DFT results

crystal, symmetry, functional, result
Rb2TlInSe4, I-4, r²SCAN+rVV10, energy above hull 53 meV/atom; cohesive energy 3.10 eV/atom; density 4.99 g/cm³; formation energy with spin-orbit coupling -0.911 eV/atom
Na2CdTiF8, Cmmm, r²SCAN, hole mass (along a) 1.1 m_e; hole mass (along c) 1.6 m_e
Na3Sc3RuO8, R-3m, r²SCAN, distance to the next valence band of its spin 0.59 eV
PuP2ClO8, C2/m, r²SCAN, magnetisation 0.17 T; spin polarisation at Fermi level 100 %
Nb6BiSb, Pm-3, r²SCAN, permittivity at 633 nm (ε1) 6.8; permittivity at 633 nm (ε2) 29
Ti4AlSnN2, P-6m2, r²SCAN, formation energy -1.2 eV per atom
Cs2Fe(SO4)2·6H2O, P21/c, HSE06, calculated band gap 4.3 eV
La4AuN2, Cmcm, r²SCAN, mean Bader charge (La) 1.39 e; mean Bader charge (Au) -1.91 e; mean Bader charge (N) -1.82 e